First-principles data

compound, symmetry, method, result
HfAgZn, P-6m2, MS0, unit cell volume 50.95 Å³; number of atoms in the cell 3
AlB3N4, Pmm2, LDA, volume of the conventional unit cell 77.56 Å³; number of atoms in the cell 8; volume per atom 9.696 Å³